Computed values

hexagonal MgNb2B6 [P6/mmm]; r²SCAN; rigidity modulus: 186 GPa; Young's modulus: 437 GPa
orthorhombic Sc4ZnSnO [Cmcm]; r²SCAN; absorption cross section per unit volume of a small sphere in water from 400 to 700 nm: 20 μm²/μm³; absorption cross section per unit volume of a small sphere in water from 700 to 1350 nm: 6.0 μm²/μm³
AgVF5 [C2/c]; r²SCAN+U; average volume per atom: 14.7 A^3/atom
rhombohedral Mg2AlCr3S8 [R-3m]; r²SCAN; distance to the convex hull: 1 meV per atom; cohesive energy (E_coh): 4.22 eV atom⁻¹; density ρ: 3.07 g cm⁻³